Crystal, Symmetry, Method, Remark, Result
monoclinic AgCdGaTe3, Cm, DFT-r2SCAN, -, cell volume V (12 atoms) 387.2 Å³
orthorhombic Zn2SiO4, Imma, DFT-r2SCAN, -, cell volume V 272.8 Å³; number of formula units Z 4
orthorhombic W2Rh3Co3, Amm2, DFT (LDA), doubtful, cell volume V 198.6 Å³; number of atoms in the cell 16
orthorhombic HfTi4N5, Immm, MACE-MPA-0 (machine-learned potential), -, cell volume V 201.2 Å³; number of atoms in the cell 20; volume per atom 10.06 Å³
cubic Sc3GaC, Pm-3m, SCAN, -, cell volume V 89.37 Å³; number of formula units Z 1; volume per atom 17.87 Å³
Rb2CuTaSe4, Fddd, DFT-PBE, -, cell volume V (Z = 8) 2097 Å³
hexagonal YZr3, P63/mmc, PET-OMat-S (machine-learned potential), -, cell volume V (8 atoms) 201.1 Å³
trigonal NiGa2S4, P-3m1, MACE-MPA-0+D3(BJ) (machine-learned potential), not the ground state, cell volume V (Z = 1) 131.6 Å³
monoclinic BiNbO5, Cc, DFT-r2SCAN, -, cell volume V (Z = 4) 358.4 Å³
trigonal Co3Ni5Al4, P3m1, DFT-r2SCAN, -, cell volume V (12 atoms) 136.7 Å³
triclinic C14H12BrNO, P-1, r²SCAN+rVV10, -, cell volume V (Z = 2) 563.2 Å³
wurtzite CdSe, P63mc, Stillinger-Weber (force field), -, cell volume V 110.7 Å³; number of atoms in the cell 4
orthorhombic CaAg, Cmcm, DFT-PBE, -, cell volume V (Z = 4) 219.3 Å³
tetragonal Y2RuRh, P4/mmm, DFT-r2SCAN, -, cell volume V (4 atoms) 78.72 Å³
vysotskite (PdS), -, optB88-vdW, -, cell volume V 284.0 Å³; number of formula units Z 8; volume per atom 17.75 Å³
monoclinic ZnSnSbP, Cc, HSEsol, -, cell volume V (16 atoms) 416.3 Å³